At the r2SCAN meta-GGA level, Y2Cu3AuGe4 (yttrium copper gold germanide) (space group No. 115) shows a reflectance (450 nm) of 55 %, a reflectance (550 nm) of 53 %, a reflectance (633 nm) of 55 % and a reflectance (650 nm) of 55 %. At the r2SCAN meta-GGA level, Y2FeRh2Ir2B4 (space group No. 69) shows a reflectance (450 nm) of 51 %, a reflectance (550 nm) of 55 %, a reflectance (633 nm) of 52 % and a reflectance (650 nm) of 51 %. According to r2SCAN meta-GGA, intermetallic Sc4AgAu5 (space group No. 123) has a reflectance (450 nm) of 34 %, a reflectance (550 nm) of 44 %, a reflectance (633 nm) of 50 % and a reflectance (650 nm) of 50 %. According to r2SCAN meta-GGA, La2ScPt7P3 (lanthanum scandium platinum phosphide) (space group No. 119) has a reflectance (450 nm) of 45 %, a reflectance (550 nm) of 52 %, a reflectance (633 nm) of 51 % and a reflectance (650 nm) of 52 %. At the r2SCAN meta-GGA level, CaIrAl2 (space group Cmcm) shows a reflectance (450 nm) of 42 %, a reflectance (550 nm) of 51 %, a reflectance (633 nm) of 63 % and a reflectance (650 nm) of 63 %. According to r2SCAN meta-GGA, intermetallic RhPt8Al2 (space group No. 12) has a reflectance (450 nm) of 62 %, a reflectance (550 nm) of 66 %, a reflectance (633 nm) of 69 % and a reflectance (650 nm) of 70 %. At the r2SCAN meta-GGA level, Nb4Ru7Ge6 (niobium ruthenium germanide) (space group No. 229) shows a reflectance (450 nm) of 55 %, a reflectance (550 nm) of 60 %, a reflectance (633 nm) of 61 % and a reflectance (650 nm) of 61 %. According to r2SCAN+rVV10, PdSbSe4 (space group No. 12) has a reflectance (450 nm) of 45 %, a reflectance (550 nm) of 48 %, a reflectance (633 nm) of 46 % and a reflectance (650 nm) of 45 %. At the r2SCAN+rVV10 level, Ba4AgTe3 (space group Pmmm) shows a reflectance (450 nm) of 31 %, a reflectance (550 nm) of 24 %, a reflectance (633 nm) of 19 % and a reflectance (650 nm) of 18 %. At the r2SCAN meta-GGA level, intermetallic ScMg5 (space group No. 12) shows a reflectance (450 nm) of 74 %, a reflectance (550 nm) of 75 %, a reflectance (633 nm) of 73 % and a reflectance (650 nm) of 73 %. According to r2SCAN meta-GGA, intermetallic YAu3 (space group No. 223) has a reflectance (450 nm) of 53 %, a reflectance (550 nm) of 53 %, a reflectance (633 nm) of 55 % and a reflectance (650 nm) of 55 %. According to r2SCAN meta-GGA, Y2ScPtAu2In3 (space group Amm2) has a reflectance (450 nm) of 45 %, a reflectance (550 nm) of 52 %, a reflectance (633 nm) of 53 % and a reflectance (650 nm) of 53 %. At the r2SCAN meta-GGA level, intermetallic La3AgIn2 (space group No. 123) shows a reflectance (450 nm) of 54 %, a reflectance (550 nm) of 60 %, a reflectance (633 nm) of 60 % and a reflectance (650 nm) of 60 %. At the r2SCAN+rVV10 level, CuGe2Te4 (space group No. 111) shows a reflectance (450 nm) of 35 %, a reflectance (550 nm) of 38 %, a reflectance (633 nm) of 42 % and a reflectance (650 nm) of 41 %. At the r2SCAN meta-GGA level, intermetallic LaZn2Ga2 (space group No. 139) shows a reflectance (450 nm) of 57 %, a reflectance (550 nm) of 57 %, a reflectance (633 nm) of 60 % and a reflectance (650 nm) of 60 %. According to r2SCAN meta-GGA, intermetallic La3Co2Al3 (space group No. 12) has a reflectance (450 nm) of 55 %, a reflectance (550 nm) of 53 %, a reflectance (633 nm) of 55 % and a reflectance (650 nm) of 55 %. At the r2SCAN meta-GGA level, intermetallic Ca5LaPt6 (space group No. 65) shows a reflectance (450 nm) of 51 %, a reflectance (550 nm) of 65 %, a reflectance (633 nm) of 67 % and a reflectance (650 nm) of 67 %. At the r2SCAN meta-GGA level, intermetallic Mg2Pt5Ga (space group No. 55) shows a reflectance (450 nm) of 62 %, a reflectance (550 nm) of 68 %, a reflectance (633 nm) of 67 % and a reflectance (650 nm) of 67 %. According to r2SCAN meta-GGA, intermetallic NiRuZnGa (space group No. 47) has a reflectance (450 nm) of 52 %, a reflectance (550 nm) of 52 %, a reflectance (633 nm) of 53 % and a reflectance (650 nm) of 54 %. At the r2SCAN meta-GGA level, intermetallic Mg6Cu2Al (space group No. 71) shows a reflectance (450 nm) of 83 %, a reflectance (550 nm) of 85 %, a reflectance (633 nm) of 84 % and a reflectance (650 nm) of 84 %. At the r2SCAN meta-GGA level, intermetallic Sc5Ni4In (space group No. 123) shows a reflectance (450 nm) of 38 %, a reflectance (550 nm) of 37 %, a reflectance (633 nm) of 37 % and a reflectance (650 nm) of 38 %. According to r2SCAN meta-GGA, intermetallic SrRuZnGa2 (space group No. 123) has a reflectance (450 nm) of 45 %, a reflectance (550 nm) of 40 %, a reflectance (633 nm) of 38 % and a reflectance (650 nm) of 38 %. At the r2SCAN meta-GGA level, intermetallic ScPdAl4 (space group No. 63) shows a reflectance (450 nm) of 62 %, a reflectance (550 nm) of 61 %, a reflectance (633 nm) of 60 % and a reflectance (650 nm) of 60 %. According to r2SCAN meta-GGA, MoCoP2 (molybdenum cobalt phosphide) (space group No. 62) has a reflectance (450 nm) of 47 %, a reflectance (550 nm) of 47 %, a reflectance (633 nm) of 48 % and a reflectance (650 nm) of 48 %.